alpha-ZrNI (space group Pmmn) by r2SCAN+D3(BJ) => cell volume (6 atoms) 145.7 Å³, volume per atom 24.28 Å³
Cr₃O₈Sr₂ (space group P1̄) by r2SCAN+U => cell volume 165.0 Å³, number of atoms in the cell 13
Sr2Th4H13 (space group Pmm2) by DFT (r2SCAN) => cell volume 257.4 Å³, number of atoms in the cell 19, volume per atom 13.55 Å³
InO₂V (space group R3̄m) by MACE-MPA-0 (machine-learned potential) => cell volume (hexagonal axes, 12 atoms) 164.7 Å³, volume per atom 13.72 Å³
B₂O₃ (diboron trioxide) (space group Cc) by DFT (r2SCAN) => cell volume 468.8 Å³, number of atoms in the cell 40
CuHfN2 (space group P3m1) by DFT-PBE => cell volume (Z = 1) 47.64 Å³
YNiZn4 (space group F-43m) by DFT (r2SCAN) => cell volume 376.1 Å³, number of atoms in the cell 24, volume per atom 15.67 Å³
Al₂Au₂TiZr (space group C2/m) by DFT (r2SCAN) => cell volume 207.9 Å³, number of atoms in the cell 12
CrAu3 (space group Pm-3m) by AM05 => cell volume (Z = 1) 65.83 Å³
CoPt₂Te₄ (space group P3m1) by r2SCAN+rVV10 => cell volume 1776 Å³, number of atoms in the cell 77
AlPtZr (space group P6̄2m) by SevenNet-0 (machine-learned potential) => cell volume (9 atoms) 162.6 Å³
MnN₅Zr₃ (space group P2₁/m) by DFT (r2SCAN) => cell volume 211.0 Å³, number of atoms in the cell 18, volume per atom 11.72 Å³
F₁₁FeNaZr₂ (space group C2/m) by r2SCAN+U => cell volume (30 atoms) 433.5 Å³
GaAlBAs3 (space group Imm2) by r2SCAN+D3(BJ) => cell volume 232.3 Å³, number of atoms in the cell 12, volume per atom 19.36 Å³
BaIrNiSi₂ (space group I4̄m2) by r2SCAN+rVV10 => cell volume (Z = 2) 198.3 Å³
AlMo (space group Cmmm) by DFT (r2SCAN) => cell volume (4 atoms) 60.47 Å³